Formula & Space group & System & Functional & Remark & Result & expt. \\
\hline
ZnSe(110) covered by ZnGeN$_{2}$(010) & - & - & r2SCAN+rVV10 & - & work of separation 0.86 J/m²; shortest distance across 2.00 Å; interface dipole 0.03 eV & - \\
BaSi7P10 & P1 & - & r2SCAN shifted to the HSE06 gap & - & refractive index at long wavelengths 3.14; electronic permittivity 9.88; refractive index at 589 nm 3.57; birefringence at long wavelengths 0.080; birefringence at 589 nm 0.130; onset of direct absorption at 1 per μm 1.68 eV & - \\
Ag2CuPO4 & P1 & electrons & r2SCAN + spin-orbit coupling & The undoped crystal's own electrons and holes change the coefficient by 10 μV/K or more up to 10¹⁸ per cm³ at 600 K and up to 10¹⁹ at 900 K, and the second set's often at heavier doping and lower temperature too. Those values hang on the gap, and on giving electrons and holes the same relaxation time. r2SCAN usually makes a gap too narrow. HSE06 gives these bands a gap of 1.60 eV & Seebeck coefficient at 300 K (doping 1e+18 per cm³) -507 μV/K; Seebeck coefficient at 300 K (doping 1e+19 per cm³) -311 μV/K; Seebeck coefficient at 300 K (doping 1e+20 per cm³) -130 μV/K; Seebeck coefficient at 300 K (doping 1e+21 per cm³) -27 μV/K & - \\
Cu$_{2}$(NO$_{3}$)$_{4}$·5H$_{2}$O & C2/c & - & hybrid DFT (HSE06) & - & calculated band gap 4.32 eV & - \\
intermetallic HfFe$_{6}$Al$_{6}$ & Immm & - & r2SCAN+DMFT at 600 K with a fixed double counting & - & resistivity's change with a tenth of the assumed scattering rate 8 %; paramagnet's power factor at 600 K by DMFT 0.0 μW/(cm K²); paramagnet's electronic thermal conductivity at 600 K by DMFT 10.8 W/(m K) & - \\
AcBrClF & R3m & - & r2SCAN+rVV10 & - & layer strain when freed -0.3 %; layer spacing in the crystal 6.59 Å; shortest contact between layers 3.78 Å & - \\
Tl(0001) on top of SnO(001) & - & - & r2SCAN+rVV10 & this method failed a lab check: a work of adhesion's change between two substrates & work of separation 0.43 J/m²; work of adhesion (at most twice the metal's surface energy) 0.43 J/m²; contact angle 95 degrees & - \\
intermetallic CoNiZn$_{2}$ & P4/mmm & - & DFT (r2SCAN) & - & field gradient Vzz (Co) -0.10 ×10²¹ V/m²; field gradient's asymmetry (Co) 0.00; quadrupole coupling size (Co) 1.06 MHz; highest NQR line (Co) 0.227 MHz; field gradient Vzz (Ni) 2.06 ×10²¹ V/m²; field gradient's asymmetry (Ni) 0.00 & - \\
a-Al$_{40}$O$_{60}$ & - & substitutional phosphorus on the aluminum site, site-averaged, E$_{F}$ at the VBM, relative to black P and fcc Al & DFT (r2SCAN) & the same calculation in HSE06 failed its lab check; a learned potential made the glass & formation energy (charge +2) 0.38 eV; formation energy (charge +1) 3.40 eV; formation energy (charge 0) 4.91 eV; formation energy (charge -1) 9.22 eV & - \\
aluminum selenide Al$_{2}$Se$_{3}$ & Cc & - & G0W0 with spin-orbit coupling & - & calculated band gap 3.55 eV & band gap = 3.1 eV (α, monoclinic) \\
cadmium palladium oxide Cd$_{6}$PdO$_{8}$ & Fm-3m & - & DFT (r2SCAN) & - & electrons per atom (filled shells, Cd 4d) 9.9; band centre from the valence band top (filled shells, Cd 4d) -7.05 eV; electrons per atom (filled shells, Pd 4d) 7.9; band centre from the valence band top (filled shells, Pd 4d) -3.68 eV; electrons per atom (filled shells, O 2p) 5.2; band centre from the valence band top (filled shells, O 2p) -2.69 eV & - \\
Rb$_{2}$PbHBr$_{5}$ & Cmc2$_{1}$ & - & r2SCAN+rVV10 & - & mean Bader basin volume (Rb) 27.6 Å³; mean Bader basin volume (Pb) 25.9 Å³; mean Bader basin volume (H) 5.5 Å³; mean Bader basin volume (Br) 41.3 Å³ & - \\
Sc4Np4O11 & Pm & - & r2SCAN+U & - & calculated least direct gap 0.73 eV; calculated band gap with spin-orbit coupling 0.71 eV & - \\
cadmium plutonium fluoride CdPuF$_{5}$ & C2/c & - & DFT (r2SCAN) & - & electron density of states mass 14 m_e; effective density of conduction states at 300 K 1.3e+21 per cm³; distance to the next conduction band of its spin 0.00 eV; distance to the conduction bottom of the other spin 0.25 eV; hole density of states mass 28 m_e; effective density of valence states at 300 K 3.7e+21 per cm³ & - \\
intermetallic La$_{2}$Pt$_{2}$Cu & Immm & - & DFT (r2SCAN) & - & interband ε2 (0.5 eV) 43; interband ε2 (0.75 eV) 34; interband ε2 (1 eV) 32; interband ε2 (1.25 eV) 23; interband ε2 (1.5 eV) 21; interband ε2 (2 eV) 16 & - \\
monoclinic Al$_{2}$O$_{3}$(100) covered by XeF$_{3}$(010) & - & - & r2SCAN+rVV10 & - & work of separation 0.39 J/m²; shortest distance across 1.98 Å; interface dipole -0.58 eV & - \\
rubidium potassium arsenide RbKAs$_{3}$ & Fmmm & - & r2SCAN+rVV10 & - & distance to the next valence band 0.80 eV & - \\
Li$_{4}$InSbO$_{6}$ & C2 & - & DFT (r2SCAN) & - & mean Bader basin volume (Li) 3.2 Å³; mean Bader basin volume (In) 11.2 Å³; mean Bader basin volume (Sb) 8.8 Å³; mean Bader basin volume (O) 14.6 Å³ & - \\
intermetallic ZrCo$_{4}$Al & F-43m & - & DFT (r2SCAN) & - & wavelength (dip in reflectance) 460 nm; reflectance (dip in reflectance) 52 % & - \\
intermetallic YPt$_{6}$Ga & P4/mmm & - & DFT (r2SCAN) & - & colour CIELAB (L*) 80; colour CIELAB (a*) 2; colour CIELAB (b*) -3; colour CIELAB (C*) 4 & - \\
potassium iridium telluride KIrTe$_{3}$ & P2$_{1}$/m & (1 0 0) surface & r2SCAN+rVV10 & - & surface energy 0.37 J/m2 & - \\
intermetallic ZnIn$_{4}$Ga$_{5}$ & C2 & - & DFT (r2SCAN) & - & reflectance (450 nm) 87 %; reflectance (550 nm) 87 %; reflectance (633 nm) 87 %; reflectance (650 nm) 87 % & - \\
copper gold silicide Cu$_{6}$AuSi$_{2}$ & C2/m & - & DFT (r2SCAN) & - & resistivity times mean free path along worst axis 15.2 ×10⁻¹⁶ Ω m² & - \\
zinc blende CdTe & F-43m & substitutional indium on the cadmium site, optimal growth conditions for forming the defect & r2SCAN+rVV10 with HSE06 band edges & - & formation energy with Fermi level at valence band top (charge +1) -0.79 eV; formation energy with Fermi level at valence band top (charge 0) 0.77 eV; formation energy with Fermi level at valence band top (charge -1) 2.61 eV & - \\